## WIrB4 (P-6m2)
r2SCAN meta-GGA results
remark: metallic, and in good metals electrons carry most of the heat
bulk over shear modulus: 1.63
longitudinal sound speed: 6.81 km/s
transverse sound speed: 3.95 km/s
mean sound speed: 4.39 km/s
Debye temperature: 619 K
minimum lattice thermal conductivity: 1.8 W/(m K)

## Sr2CrPd3As4 (P-4m2)
r2SCAN meta-GGA results
remark: metallic, and in good metals electrons carry most of the heat
bulk over shear modulus: 3.10
longitudinal sound speed: 4.22 km/s
transverse sound speed: 2.01 km/s
mean sound speed: 2.26 km/s
Debye temperature: 247 K
minimum lattice thermal conductivity: 0.62 W/(m K)

## Ge(SO4)2 (R3)
r2SCAN meta-GGA results
bulk over shear modulus: 1.82
longitudinal sound speed: 5.91 km/s
transverse sound speed: 3.33 km/s
mean sound speed: 3.70 km/s
Debye temperature: 480 K
minimum lattice thermal conductivity: 1.3 W/(m K)

## Ti3Rh2Zn3 (P-62m)
r2SCAN meta-GGA results
remark: metallic, and in good metals electrons carry most of the heat
bulk over shear modulus: 2.56
longitudinal sound speed: 5.40 km/s
transverse sound speed: 2.74 km/s
mean sound speed: 3.07 km/s
Debye temperature: 367 K
minimum lattice thermal conductivity: 0.98 W/(m K)

## SrCaCuGe2Si (Fmmm)
r2SCAN meta-GGA results
remark: metallic, and in good metals electrons carry most of the heat
bulk over shear modulus: 1.30
longitudinal sound speed: 5.34 km/s
transverse sound speed: 3.29 km/s
mean sound speed: 3.63 km/s
Debye temperature: 384 K
minimum lattice thermal conductivity: 0.84 W/(m K)

## K4Er(P3O9)2Cl·3H2O (P6_3/m)
r2SCAN meta-GGA results
bulk over shear modulus: 1.69
longitudinal sound speed: 4.16 km/s
transverse sound speed: 2.39 km/s
mean sound speed: 2.66 km/s
Debye temperature: 335 K
minimum lattice thermal conductivity: 0.89 W/(m K)

## Pd6InAl (P4/mmm)
r2SCAN meta-GGA results
remark: metallic, and in good metals electrons carry most of the heat
bulk over shear modulus: 3.97
longitudinal sound speed: 4.62 km/s
transverse sound speed: 2.01 km/s
mean sound speed: 2.27 km/s
Debye temperature: 272 K
minimum lattice thermal conductivity: 0.78 W/(m K)

## MoPt6Au (P4/mmm)
r2SCAN meta-GGA results
remark: metallic, and in good metals electrons carry most of the heat
bulk over shear modulus: 3.27
longitudinal sound speed: 4.28 km/s
transverse sound speed: 1.99 km/s
mean sound speed: 2.24 km/s
Debye temperature: 268 K
minimum lattice thermal conductivity: 0.74 W/(m K)

## Sc4AuZnGa2 (R-3m)
r2SCAN meta-GGA results
remark: metallic, and in good metals electrons carry most of the heat
bulk over shear modulus: 2.01
longitudinal sound speed: 4.88 km/s
transverse sound speed: 2.67 km/s
mean sound speed: 2.98 km/s
Debye temperature: 333 K
minimum lattice thermal conductivity: 0.80 W/(m K)

## Zr3Te4 (C2/m)
r2SCAN+rVV10 results
remark: metallic, and in good metals electrons carry most of the heat
bulk over shear modulus: 1.76
longitudinal sound speed: 4.10 km/s
transverse sound speed: 2.33 km/s
mean sound speed: 2.59 km/s
Debye temperature: 257 K
minimum lattice thermal conductivity: 0.54 W/(m K)

## Cu2AuGeS4 (I-42m)
r2SCAN meta-GGA results
remark: metallic, and in good metals electrons carry most of the heat
bulk over shear modulus: 3.25
longitudinal sound speed: 4.54 km/s
transverse sound speed: 2.12 km/s
mean sound speed: 2.39 km/s
Debye temperature: 266 K
minimum lattice thermal conductivity: 0.68 W/(m K)

## Ba4Bi3FeO12 (Im-3m)
r2SCAN+U results
remark: metallic, and in good metals electrons carry most of the heat
bulk over shear modulus: 1.77
longitudinal sound speed: 5.43 km/s
transverse sound speed: 3.08 km/s
mean sound speed: 3.43 km/s
Debye temperature: 410 K
minimum lattice thermal conductivity: 1.0 W/(m K)

## C2H5N4O3PZn (P21/c)
r2SCAN+rVV10 results
bulk over shear modulus: 2.08
longitudinal sound speed: 4.04 km/s
transverse sound speed: 2.19 km/s
mean sound speed: 2.44 km/s
Debye temperature: 329 K
minimum lattice thermal conductivity: 0.96 W/(m K)

## Sc5Rh2In4 (Pbam)
r2SCAN meta-GGA results
remark: metallic, and in good metals electrons carry most of the heat
bulk over shear modulus: 1.83
longitudinal sound speed: 4.83 km/s
transverse sound speed: 2.72 km/s
mean sound speed: 3.02 km/s
Debye temperature: 329 K
minimum lattice thermal conductivity: 0.76 W/(m K)

## Ba5In4 (C2/m)
r2SCAN meta-GGA results
remark: metallic, and in good metals electrons carry most of the heat
bulk over shear modulus: 2.03
longitudinal sound speed: 2.58 km/s
transverse sound speed: 1.41 km/s
mean sound speed: 1.57 km/s
Debye temperature: 135 K
minimum lattice thermal conductivity: 0.25 W/(m K)

## Ba2CuPO (P2_1/m)
r2SCAN meta-GGA results
bulk over shear modulus: 1.92
longitudinal sound speed: 4.14 km/s
transverse sound speed: 2.30 km/s
mean sound speed: 2.56 km/s
Debye temperature: 265 K
minimum lattice thermal conductivity: 0.59 W/(m K)